Simulation summary

Q: What does PET-MAD-S 1.6 (machine-learned potential) give for Cd3ZnS4 (P-43m)?
A: The average volume per atom is 24 Å3/atom.

Q: What does r2SCAN + SOC give for YMgTl (P-62m) (remark: The undoped crystal's own electrons and holes change the coefficient by 10 μV/K or more up to 10²⁰ per cm³ at 300 K, up to 10²⁰ at 600 K and up to 10²¹ at 900 K, and the second set's often at heavier doping and lower temperature too. Those values, of which some even have their sign reversed, hang on the overlap, and on giving electrons and holes the same relaxation time. r2SCAN can close a real gap. HSE06 gives these bands no gap)?
A: The S$_{undoped}$(300 K) with DOS scattering is 5 μV K⁻¹, the S$_{undoped}$(600 K) with DOS scattering is 13 μV K⁻¹ and the S$_{undoped}$(900 K) with DOS scattering is 19 μV K⁻¹.

Q: What does HSE06 give for a vanadium dopant on a Ga site in calcium selenogallate (Fddd, No. 70) (site 32h at 0.08 0.3 0.25)?
A: The (+1/0) charge transition level above the VBM is 0.40 eV, the (+1/0) charge transition level below the CBM is 2.64 eV, the (0/-1) charge transition level above the VBM is 1.96 eV and the (0/-1) charge transition level below the CBM is 1.07 eV.

Q: What does r2SCAN give for GeMg$_{2}$Rh$_{5}$Si$_{2}$ (P4/mbm, No. 127)?
A: The bare conduction-electron plasma energy E$_{p}$ is 3.44 eV, the unscreened plasma energy (minimum over polarisation directions) is 2.24 eV, the lowest volume plasmon energy E$_{p}$ is 19.33 eV, the plasmonic quality factor −ε$_{1}$/ε$_{2}$ at 633 nm is 0.00, the absorptance averaged over the solar spectrum in the opaque limit is 44 % and the VLT (10 nm film) is 29 %.

Q: What does r2SCAN give for Gd3SbO3 (C2/m)?
A: The enthalpy of formation is -3.0 eV/atom.

Q: What does r2SCAN give for AlCa$_{2}$Ni$_{7}$P$_{3}$ (I$\bar{4}$m2, No. 119)?
A: The unscreened plasma frequency is 3.45 eV, the rms band velocity at the Fermi level is 3.62 ×10⁵ m/s, the ρ$_{0λ}$ product is 15.7 ×10⁻¹⁶ Ω m², the minimum plasma frequency is 1.06 eV, the maximum plasma frequency is 4.16 eV and the resistivity scaling figure of merit ρλ for the best axis is 10.9 ×10⁻¹⁶ Ω m².

Task: estimate the r2SCAN result for CoMgPd$_{6}$ (P4/mmm, No. 123).
Answer: average Bader charge of Mg 1.62 e, average Bader charge of Co 0.60 e and average Bader charge of Pd -0.37 e

Q: What does HSE06 give for the (001) surface plane of Au$_{6}$CuIn$_{2}$ (P4$_{2}$/mnm, No. 136) (6.0 Å film) (remark: doubtful)?
A: The electronic DOS in a window of about ±0.2 eV centered on the Fermi energy is 0.303 states/eV per atom.

Task: estimate the r2SCAN result for NiPtRuTi (Pmmm, No. 47).
Answer: worst-axis resistivity scaling figure of merit ρ$_{0}$ × λ 12.3 ×10⁻¹⁶ Ω m² and transport spin polarization P$_{t}$ -7 %

Q: What does r2SCAN+rVV10 give for B$_{2}$Bi$_{2}$CaO$_{7}$ (Pnma, No. 62)?
A: The bulk modulus B is 61 GPa.

Task: estimate the PBEsol result for a freestanding sheet of Ge$_{2}$SeTe (+1.5% biaxial strain in its plane).
Answer: E(ε) − E(0) 3.262 meV per atom and average in-plane stress (tensile positive) 0.892 N/m

Task: estimate the r2SCAN result for SrZn$_{2}$ (P6/mmm, No. 191).
Answer: magnitude of C$_{Q}$(Zn) 20.1 MHz and highest-frequency Zn NQR line 6.04 MHz

Q: What does r2SCAN give for O$_{6}$Pd$_{3}$Y (Cmmm, No. 65)?
A: The rigidity modulus is 66.3 GPa, the Young's modulus is 179 GPa, the lateral contraction ratio ν is 0.35, the density ρ is 6.97 g/cm³, the modulus of hydrostatic compression is 194 GPa and the Ranganathan–Ostoja-Starzewski anisotropy index is 0.65.

Q: What does PBEsol+DMFT at 600 K with a fixed double counting give for FePd (P21/m) (double counting: fixed, bands: pbesol, kelvin: 600)?
A: The relative DMFT spectral weight of the magnetic ions at the poorer gap edge (taken as 0 for no gap or a gap set by a wide band) is 0.00 % and the DMFT lasting moment m averaged over the Fe sites is 2.77 μ_B.

Task: estimate the r2SCAN result for CoMn (Pm$\bar{3}$m, No. 221).
Answer: bulk modulus B 205 GPa

Task: estimate the r2SCAN result for Cr$_{3}$V$_{4}$ (R$\bar{3}$m, No. 166).
Answer: bare conduction-electron plasma energy E$_{p}$ 4.62 eV, unscreened plasma energy (minimum over polarisation directions) 4.40 eV, lowest volume plasmon energy E$_{p}$ 10.30 eV, plasmonic quality factor −ε$_{1}$/ε$_{2}$ at 633 nm 0.01, absorptance averaged over the solar spectrum in the opaque limit 37 % and VLT (10 nm film) 14 %

Task: estimate the r2SCAN+rVV10 result for AgAs$_{2}$In$_{3}$S$_{2}$ (P$\bar{4}$m2, No. 115) (at 300 K).
Answer: median group velocity of heat-carrying phonons along the direction of lowest thermal conductivity 1.5 km/s and median τ$_{ph}$ (heat carriers, lowest-κ direction) 48 ps

Task: estimate the r2SCAN result for Ca$_{2}$Ge$_{3}$Pt$_{4}$Sb (P$\bar{4}$m2, No. 115).
Answer: density ρ 10.1 g/cm³

Q: What does r2SCAN with HSE06 band edges give for an In self-interstitial in indium nitride (F$\bar{4}$3m, No. 216) (in equilibrium with the phases into which the crystal would decompose) (remark: further charges may be stable)?
A: The E$_{f}$(q = +2, E$_{F}$ = E$_{VBM}$) is 1.66 eV, the E$_{f}$(q = +1, E$_{F}$ = E$_{VBM}$) is 2.10 eV and the E$_{f}$(q = 0, E$_{F}$ = E$_{VBM}$) is 2.57 eV.

Task: estimate the r2SCAN+rVV10 result for a Ca(001) coating on tungsten carbide-type TaN(10$\bar{1}$0) (remark: this method failed its lab check).
Answer: interfacial work of separation 1.83 J/m^2, work of adhesion (lesser of the work of separation and twice the metal surface energy) 1.10 J/m^2 and contact angle 0 degrees

Q: What does r2SCAN give for IrMoV$_{2}$ (P4/mmm, No. 123)?
A: The V spin moment magnitude (with SOC) is 0.54 μ_B, the Mo spin moment magnitude (with SOC) is 0.32 μ_B and the total spin magnetic moment with spin-orbit coupling is 0.78 μB per formula unit.

Task: estimate the r2SCAN result for Ga$_{10}$O$_{20}$PtSr$_{3}$ (C2/m, No. 12).
Answer: single-crystal elastic constant C11 141 GPa, single-crystal elastic constant C12 61.1 GPa, single-crystal elastic constant C13 72.8 GPa, single-crystal elastic constant C22 197 GPa, single-crystal elastic constant C23 85.6 GPa and single-crystal elastic constant C33 214 GPa

Q: What does r2SCAN give for Ga$_{2}$MgNiPt$_{4}$ (P4/mmm, No. 123)?
A: The modulus of hydrostatic compression is 195 GPa.

Q: What does r2SCAN give for Ag$_{2}$AuBa (R3m, No. 160)?
A: The single-crystal elastic constant C11 is 92.7 GPa, the single-crystal elastic constant C12 is 45.5 GPa, the single-crystal elastic constant C13 is 27.1 GPa, the single-crystal elastic constant C33 is 65.1 GPa, the single-crystal elastic constant C44 is 16.7 GPa and the single-crystal elastic constant C14 is 7.9 GPa.

Q: What does r2SCAN+rVV10 give for InSSe (P2$_{1}$/c, No. 14) (at 600 K)?
A: The phonon frequency below which 50% of the heat is carried for a grain size of 100 nm is 38 cm⁻¹ and the phonon frequency below which 90% of the heat is carried for a grain size of 100 nm is 98 cm⁻¹.

Q: What does MS1 give for ullmannite-type BiIrSe?
A: The computed min. direct gap is 1.144 eV.

Task: estimate the r2SCAN result for SrZnSbH (P4/nmm).
Answer: density of states at the Fermi energy including spin-orbit interaction 0.014 per eV per atom

Q: What does r2SCAN+rVV10 give for C4H12O3Si (P21/c)?
A: The m$_{h}$ at 4° to the (001) plane normal is 7.2 m0, the hole effective mass along the b axis is 11 m0 and the m$_{h}$ at 4° to [100] is 20 m0.

Q: What does r2SCAN+rVV10 give for C$_{5}$H$_{6}$FN$_{3}$O$_{3}$ (P2$_{1}$/m, No. 11)?
A: The bulk modulus B is 19 GPa.

Q: What does r2SCAN+rVV10 give for the (101) surface plane of MnNiSi$_{2}$Ti$_{2}$ (P2$_{1}$/m, No. 11)?
A: The surface energy is 2.7 J/m^2.

Task: estimate the SevenNet-0 (machine-learned potential) result for InScSe$_{2}$ (R$\bar{3}$m, No. 166) (on the lattice of DyInSe2).
Answer: Hill-averaged shear modulus G$_{H}$ 14.61 GPa, polycrystalline Young's modulus (Hill) 37.66 GPa, stiffness matrix element C11 51.24 GPa, stiffness matrix element C12 15.46 GPa, stiffness matrix element C13 19.09 GPa and stiffness matrix element C33 58.17 GPa

Q: What does r2SCAN give for AlAu$_{2}$MgZn (P3m1, No. 156)?
A: The average volume per atom is 18 Å3/atom.